TiRe2 in I4/mmm by r²SCAN → total magnetic moment per atom 0.0 μB per atom
Hf3Cu4Si4 in Immm, (001) surface, ending in Hf over 2 Cu and, on the other side, ending in HfSi2 over Hf by r²SCAN → mean surface energy γ 1.89 J/m², azimuthally averaged mean surface stress (tensile > 0) 2.3 N/m
WZ InP, Si_P center by r2SCAN+rVV10 with HSE06 band edges → unpaired-electron count n_unp at a net charge of 0 1, unpaired-electron count n_unp at a net charge of -1 0.00
BiCrCl6 in C2, monoclinic by LAK → conduction-band effective mass 2.15 m_e
GeSi2O6 in C2/c, monoclinic, Si_Ge center, in the growth limit that most favours this defect by r2SCAN with HSE06 band edges (remark: Its formation energy is below zero at every Fermi level, so either the crystal takes up this defect in bulk, or a competing phase that would limit it isn't listed) → defect formation enthalpy with the Fermi energy at midgap -0.36 eV
MgF2 in Pa-3, cubic by r²SCAN → enthalpy of formation -3.8 eV/atom; vs expt.: MgF2 (P42/mnm): formation enthalpy = -1123.4 kJ/mol (298 K)
Y2CrVO8 in F222, orthorhombic by r2SCAN+U → mean atomic volume 13 Å³/atom
Na2SiO3 in Cmc21, orthorhombic, at a temperature of 300 K by r²SCAN → median mean free path of heat-carrying phonons 20 nm, median heat-carrier speed 3.5 km s⁻¹, median τ_ph (heat carriers) 5.1 ps
Ni6Sb2P in P-62m, hexagonal by r²SCAN → Ni 3d projected DOS at the Fermi level (states/eV per Ni atom) 0.68, Sb 5s projected DOS at the Fermi level (states/eV per Sb atom) 0.12, Sb 5p projected DOS at the Fermi level (states/eV per Sb atom) 0.44, P 3p projected DOS at the Fermi level (states/eV per P atom) 0.37
YBiO4 in P2/c, monoclinic by r2SCAN + spin-orbit coupling (remark: The undoped crystal's own electrons and holes change the coefficient by 10 μV/K or more up to 10¹⁸ per cm³ at 900 K, and the second set's often at heavier doping and lower temperature too. Those values hang on the gap, and on giving electrons and holes the same relaxation time. r2SCAN usually makes a gap too narrow. HSE06 gives these bands a gap of 2.20 eV) → S (undoped, 900 K) -590 μV K⁻¹
RbTi2Br9 in P2/c, monoclinic, Tb_Rb center, Δμ from equilibrium with the host's decomposition products by r2SCAN+rVV10 with HSE06 band edges (remark: further charges may be stable) → defect formation enthalpy with the Fermi energy at midgap 1.01 eV
Na2CeCdO4 in P2/m, monoclinic, at a temperature of 300 K by r²SCAN → κ_L along a 3.2 W/m·K, phonon thermal conductivity along b 4.4 W/m·K, c-axis phonon thermal conductivity k_ph 2.5 W/m·K
Cu3NbTe2Se2 in Cmm2, orthorhombic by r2SCAN+rVV10 → mean Bader basin volume V_Bader of Cu 15.4 Å3, mean Bader basin volume V_Bader of Nb 14.9 Å3, mean Bader basin volume V_Bader of Te 35.4 Å3, mean Bader basin volume V_Bader of Se 29.7 Å3
In3AlNAs3 in R3m by SOGGA (remark: doubtful: it includes the strain energy of another functional's geometry) → enthalpy of formation 0.1 eV/atom
Ba2PtZn3Ge4 in P-4m2 by r²SCAN → Ba 5d projected DOS at the Fermi level (states/eV per Ba atom) 0.36, Pt 5d projected DOS at the Fermi level (states/eV per Pt atom) 0.42, Zn 3d projected DOS at the Fermi level (states/eV per Zn atom) 0.012, Ge 4s projected DOS at the Fermi level (states/eV per Ge atom) 0.042, Ge 4p projected DOS at the Fermi level (states/eV per Ge atom) 0.42
LiCu2Si(110) surface in Fm-3m, cubic, film thickness 6.0 Å by HSE06 → work function φ 4.2 eV
HgWN2 in P63/mmc, hexagonal by r²SCAN → total magnetic moment per atom 0.0 μB per atom
Rb2YbNb2O7 in I4/mmm by r²SCAN → shortest Nb–O distance 1.85 angstrom, shortest Yb–O distance 2.68 angstrom, shortest Rb–O distance 2.85 angstrom
KGaTe2 in I-42d by r2SCAN+rVV10 → enthalpy of formation -0.8 eV/atom
Er3Rh7P4(111) surface in C2/m, monoclinic by r²SCAN → work function φ 3.9 eV
ZrV6Ge6 in P6/mmm by r²SCAN → absorption cross section per unit volume of a small sphere in water from 400 to 700 nm 13 μm²/μm³, absorption cross section per unit volume of a small sphere in water from 700 to 1350 nm 4.8 μm²/μm³
BaCaAuSb in F-43m, cubic by r2SCAN+rVV10 (remark: without LO-TO splitting) → top zone-centre optical mode 132 cm-1
CsAuPuSe3 in Cmcm, orthorhombic by r2SCAN+rVV10 → m*_h,∥c 0.78 m_e, m_h* along a 3.6 m_e
amorphous Ta67Zr33 oxide by r2SCAN+rVV10 (remark: a learned potential made the glass) → density 7.109 g/cm^3, Young's modulus of elasticity 104.063 GPa, average cation coordination number 5.905, bond length (mean) 2.019 angstrom, ΔE_form -3.211 eV/atom